DFT results

r2SCAN+SOC gives TiNb$_2$Ru$_2$N$_5$ (space group P3m1) a cell volume V of 104.9 Å³ and a number of atoms in the cell of 10.

rev-vdW-DF2 gives Sc2H2FBr3 (space group P3m1) a unit cell volume (Z = 1) of 134.9 Å³ and a volume per atom of 16.86 Å³.